Simulation summary

1. Sr2Mn4PbGe3 (Amm2): r2SCAN meta-GGA (remark: doubtful: it relaxed to a cell whose proportions differ from the given one's by over 8%) longitudinal speed of sound in a polycrystal 4.075 km/s, transverse speed of sound in a polycrystal 2.421 km/s, elastic Debye temperature 283.1 K